First-principles data

r2SCAN run on cubic PtAg₃ intermetallic [#221] finished: unit cell volume (4 atoms) = 66.64 Å³, volume per atom = 16.66 Å³
r2SCAN+U run on monoclinic iron osmium oxide (FeOsO₄) [#12] finished: unit cell volume = 255.4 Å³, number of atoms in the cell = 24
AM05 run on In4AlP3Sb2 [I-4m2] finished: unit cell volume = 568.3 Å³, number of atoms in the cell = 20
PBEsol run on hexagonal Mg₂Ga intermetallic [#189] finished: unit cell volume = 176.1 Å³, number of formula units Z = 3
r2SCAN run on BaO [P4/nmm] finished: unit cell volume (4 atoms) = 82.00 Å³, volume per atom = 20.50 Å³
HSE06 run on monoclinic niobium oxide (Nb₁₂O₂₉) [#12] finished: unit cell volume = 1143 Å³, number of atoms in the cell = 82
r2SCAN+rVV10 run on K2PtF4 [P4/mmm] finished: unit cell volume = 123.5 Å³, number of formula units Z = 1, volume per atom = 17.64 Å³
PBE0 run on monoclinic KBr₂Cl [#10] finished: unit cell volume = 151.4 Å³, number of formula units Z = 1, volume per atom = 37.84 Å³
MEAM (force field) run on Fe2CoNi [Imm2] finished: unit cell volume (Z = 2) = 91.47 Å³
PBEsol run on InNiGaF6 [P312] finished: unit cell volume = 139.4 Å³, number of formula units Z = 1
AM05 run on rhombohedral Ba₂AgCu intermetallic [#160] finished: unit cell volume (hexagonal axes, Z = 3) = 433.8 Å³
PBEsol run on HfTiSi4 [P2/c] finished: unit cell volume = 177.7 Å³, number of formula units Z = 2, volume per atom = 14.81 Å³
r2SCAN+rVV10 run on ZnAlSbTe [Pmm2] finished: unit cell volume (4 atoms) = 115.0 Å³, volume per atom = 28.75 Å³
r2SCAN-L run on cubic barium hafnium platinum oxide (Ba₂HfPtO₆) [#225] finished: unit cell volume = 551.8 Å³, number of formula units Z = 4, volume per atom = 13.79 Å³
WC run on tetragonal CsK₃Te₂Cl₈I₄ [#115] finished: unit cell volume = 621.2 Å³, number of formula units Z = 1
r2SCAN run on orthorhombic lithium copper fluoride (LiCu₂F₅) [#63] finished: unit cell volume (32 atoms) = 383.0 Å³, volume per atom = 11.97 Å³
r2SCAN run on Ba2GdO4 [I4/mmm] finished: unit cell volume = 259.3 Å³, number of formula units Z = 2
MS-PBEl run on YScAu2Ge2 [P3m1] finished: unit cell volume = 117.7 Å³, number of formula units Z = 1
r2SCAN run on orthorhombic Li₄SmMg₃ intermetallic [#63] finished: unit cell volume = 734.1 Å³, number of formula units Z = 4, volume per atom = 22.94 Å³
rigid-ion Morse (force field) run on tetragonal lithium barium titanium oxide (Li₂BaTiO₄) [#121] finished: unit cell volume = 214.2 Å³, number of formula units Z = 2, volume per atom = 13.39 Å³
r2SCAN+rVV10 run on orthorhombic La₂YMgO₅Cl [#54] finished: unit cell volume (40 atoms) = 601.6 Å³
r2SCAN run on monoclinic copper thallium aluminum selenide (Cu₂TlAlSe₄) [#5] finished: unit cell volume = 377.5 Å³, number of formula units Z = 2
r2SCAN run on triclinic Pd₁₈P₂₃S₁₃ [#1] finished: unit cell volume = 980.6 Å³, number of formula units Z = 1
rVV10 run on alpha-arsenic selenide finished: unit cell volume = 533.5 Å³, number of formula units Z = 4, volume per atom = 26.67 Å³